Calculated properties

r2SCAN+rVV10 run on V₃Te₂ (I4/mmm) finished: magnetic moment = 0.87 μB per formula unit
r2SCAN+rVV10 run on TaAg₂SbO₆ (R3̄) finished: total spin moment per formula unit = 0.00 μB
mTASK run on Co₅Ir₂ (C2/m) finished: net magnetisation = 12.28 μB per formula unit
PBE run on Pd₂Np (Fd3̄m) finished: total magnetic moment per formula unit = 4.19 μB
r²SCAN run on Pa₂YC₃ (I4₁/amd) finished: magnetic moment = 0.00 μB per formula unit
HSE06 run on Mn₅FeGeGa (Amm2) (remark: another spin order may be lower) finished: magnetic moment = 23.73 μB/formula unit
LAK run on O3-type CrNaS₂ finished: net magnetic moment = 3.0 μB/formula unit
r2SCAN+U+rVV10 run on CoCl₂·H₂O (Pna2₁) finished: total magnetic moment per formula unit = 0.00 μB